Simulation summary

Compound & Symmetry & Functional & Remark & Result \\
\hline
TiTaGe & P4/nmm & HSE06 hybrid DFT & - & unit cell volume (Z = 2) 96.51 Å³; volume per atom 16.08 Å³ \\
monoclinic AgCu₂Sn & Pm, no. 6 & r2SCAN meta-GGA & - & unit cell volume (Z = 2) 126.4 Å³; volume per atom 15.80 Å³ \\
SnSe2 & I-42d & PW91 & doubtful: it relaxed to a cell whose proportions differ from the given one's by over 8% & unit cell volume 412.3 Å³; number of formula units Z 4; volume per atom 34.36 Å³ \\
CaNiGa2 & Cmcm & DFT (PBEsol) & - & unit cell volume (Z = 4) 279.8 Å³; volume per atom 17.49 Å³ \\